DFT results

The (100) surface of DyCuAs2 (P4/nmm) (ending in DyCuAs2 over DyCuAs2) was studied in r²SCAN, where its workfunction equals 3.98 eV.
Within r2SCAN+rVV10, P4_12_12 silica (001)/Pca2_1 zirconia (110), fit 2 is found to have a smallest cross-interface atomic separation of 1.61 Å.